Calculated properties

We ran r2SCAN+U on AlCrAsO6 (space group P-31c, #163) and found that its magnitude of C_Q(Cr) is 9.83 MHz, its frequency of the uppermost Cr NQR line is 4.91 MHz, its EFG tensor eigenvalue V_zz for As is 1.04 ×10²¹ V/m², its η_Q(As) is 0.00, its magnitude of C_Q(As) is 7.83 MHz and its frequency of the uppermost As NQR line is 3.92 MHz. We ran r2SCAN+rVV10 on BaSI (space group C2/m, #12) and found that its magnitude of C_Q(S) is 47.2 MHz, its frequency of the uppermost S NQR line is 23.6 MHz, its EFG tensor eigenvalue V_zz for I is 3.30 ×10²¹ V/m², its η_Q(I) is 0.49, its magnitude of C_Q(I) is 54.9 MHz and its frequency of the uppermost I NQR line is 15.8 MHz.